First-principles data

| compound | symmetry | method | remark | result |
|---|---|---|---|---|
| CaBi₂O₄ | Imma | HSE06 + SOC | - | σ/τ at zero doping and T = 900 K 5.3e-05 ×10¹⁸ per Ω m s |
| Li3NdSb2 | P-3m1 | r2SCAN + SOC | The undoped crystal's own electrons and holes change the coefficient by 10 μV/K or more up to 10¹⁹ per cm³ at 300 K, up to 10²⁰ at 600 K and up to 10²⁰ at 900 K, and the second set's often at heavier doping and lower temperature too. Those values, of which some even have their sign reversed, hang on the overlap, and on giving electrons and holes the same relaxation time. r2SCAN can close a real gap. In the DFT code and without spin-orbit coupling, HSE06 gives these bands a gap of 0.07 eV | σ/τ at zero doping and T = 300 K 7.1 ×10¹⁸ per Ω m s; σ/τ at zero doping and T = 600 K 10 ×10¹⁸ per Ω m s; σ/τ at zero doping and T = 900 K 14 ×10¹⁸ per Ω m s |
| CuRhO₂ | P6₃/mmc | r2SCAN + SOC | The undoped crystal's own electrons and holes change the coefficient by 10 μV/K or more up to 10¹⁹ per cm³ at 900 K, and the second set's often at heavier doping and lower temperature too. Those values, of which some even have their sign reversed, hang on the gap, and on giving electrons and holes the same relaxation time. r2SCAN usually makes a gap too narrow. HSE06 gives these bands a gap of 2.25 eV | σ/τ at zero doping and T = 600 K 0.0016 ×10¹⁸ per Ω m s; σ/τ at zero doping and T = 900 K 0.071 ×10¹⁸ per Ω m s |
| BiS₂ | P2₁ | HSE06 + SOC | - | σ/τ at zero doping and T = 600 K 0.00053 ×10¹⁸ per Ω m s; σ/τ at zero doping and T = 900 K 0.023 ×10¹⁸ per Ω m s |
| TiNiGe | Pnma | r2SCAN + SOC | The undoped crystal's own electrons and holes change the coefficient by 10 μV/K or more up to 10²¹ per cm³ at 300 K, up to 10²¹ at 600 K and up to 10²¹ at 900 K, and the second set's often at heavier doping and lower temperature too. Those values, of which some even have their sign reversed, hang on the overlap, and on giving electrons and holes the same relaxation time. HSE06 gives these bands no gap | intrinsic a-axis conductivity normalised by the relaxation time τ at 300 K 11 ×10¹⁸ per Ω m s; intrinsic a-axis conductivity normalised by the relaxation time τ at 600 K 13 ×10¹⁸ per Ω m s; intrinsic a-axis conductivity normalised by the relaxation time τ at 900 K 18 ×10¹⁸ per Ω m s; σ_bb/τ at zero doping and T = 300 K 28 ×10¹⁸ per Ω m s; σ_bb/τ at zero doping and T = 600 K 34 ×10¹⁸ per Ω m s; σ_bb/τ at zero doping and T = 900 K 42 ×10¹⁸ per Ω m s |
| AgHgAsS₃ | Cc | r2SCAN + SOC | - | σ/τ at zero doping and T = 900 K 0.00083 ×10¹⁸ per Ω m s |
| YAgTe₂ | P-42₁m | r2SCAN + SOC | The undoped crystal's own electrons and holes change the coefficient by 10 μV/K or more up to 10¹⁸ per cm³ at 900 K, and the second set's often at heavier doping and lower temperature too. Those values hang on the gap, and on giving electrons and holes the same relaxation time. r2SCAN usually makes a gap too narrow. HSE06 gives these bands a gap of 1.38 eV | intrinsic a-axis conductivity normalised by the relaxation time τ at 600 K 0.00014 ×10¹⁸ per Ω m s; intrinsic a-axis conductivity normalised by the relaxation time τ at 900 K 0.0089 ×10¹⁸ per Ω m s; intrinsic c-axis conductivity normalised by the relaxation time τ at 600 K 0.00020 ×10¹⁸ per Ω m s; intrinsic c-axis conductivity normalised by the relaxation time τ at 900 K 0.014 ×10¹⁸ per Ω m s |
| GeSbS | Pnna | r2SCAN + SOC | - | σ/τ at zero doping and T = 900 K 0.00060 ×10¹⁸ per Ω m s |